DFT results

Sr11Ca4 (P4_2/mnm) | r2SCAN | cohesive energy of the solid: 1.82 eV atom⁻¹ | theoretical density: 2.32 g/cm3
Ba3InN (P-1) | r2SCAN+rVV10 | cohesive energy of the solid: 3.39 eV atom⁻¹ | theoretical density: 4.74 g/cm3
Li2UNpN4 (I-4m2) | r2SCAN | cohesive energy of the solid: 5.36 eV atom⁻¹ | theoretical density: 8.58 g/cm3 | formation energy E_f calculated with spin–orbit coupling (SOC): -1.394 eV atom⁻¹
Li4Y3NpTe8 (R-3m) | r2SCAN+rVV10 | cohesive energy of the solid: 4.25 eV atom⁻¹ | theoretical density: 5.60 g/cm3 | formation energy E_f calculated with spin–orbit coupling (SOC): -1.430 eV atom⁻¹
Tl2InNpI6 (R3) | r2SCAN+rVV10 | cohesive energy of the solid: 3.00 eV atom⁻¹ | theoretical density: 5.52 g/cm3 | formation energy E_f calculated with spin–orbit coupling (SOC): -0.837 eV atom⁻¹
Sr6InAl (I4/mmm) | r2SCAN | cohesive energy of the solid: 2.26 eV atom⁻¹ | theoretical density: 3.15 g/cm3
LiI2Br (P1) | r2SCAN+rVV10 | cohesive energy of the solid: 2.32 eV atom⁻¹ | theoretical density: 4.35 g/cm3 | formation energy E_f calculated with spin–orbit coupling (SOC): -0.814 eV atom⁻¹
NaBr7 (P-1) | r2SCAN+rVV10 | cohesive energy of the solid: 1.86 eV atom⁻¹ | theoretical density: 3.82 g/cm3
Y3InS (Pnma) | r2SCAN+rVV10 | cohesive energy of the solid: 4.99 eV atom⁻¹ | theoretical density: 5.29 g/cm3
BaFe2N2 (Ibam) | r2SCAN | cohesive energy of the solid: 4.63 eV atom⁻¹ | theoretical density: 5.15 g/cm3
Ba2CuAg (R3m) | r2SCAN+rVV10 | cohesive energy of the solid: 3.04 eV atom⁻¹ | theoretical density: 4.89 g/cm3
AlPSSe3 (P1) | AFQMC | cohesive energy of the solid: 3.523 eV atom⁻¹
K2CaNpTe4 (P2/m) | r2SCAN+rVV10 | cohesive energy of the solid: 3.81 eV atom⁻¹ | theoretical density: 5.00 g/cm3 | formation energy E_f calculated with spin–orbit coupling (SOC): -1.429 eV atom⁻¹
Ca3CeNp2P6 (C2/m) | r2SCAN | cohesive energy of the solid: 4.72 eV atom⁻¹ | theoretical density: 5.25 g/cm3 | formation energy E_f calculated with spin–orbit coupling (SOC): -1.443 eV atom⁻¹